DFT results

In2GaTe4 (P3m1) | vdW-DF-C09 | cell volume (7 atoms) 237.4 Å³ | volume per atom 33.91 Å³
Pd (Fm-3m) | DFT (LDA) | cell volume 56.30 Å³ | number of atoms in the cell 4 | volume per atom 14.07 Å³
AlYAg2 (Fm-3m) | DFT-PBEsol | cell volume 305.8 Å³ | number of formula units Z 4
AsLaPd (I41md, tetragonal) | hybrid DFT (HSE06) | cell volume 271.4 Å³ | number of formula units Z 4 | volume per atom 22.62 Å³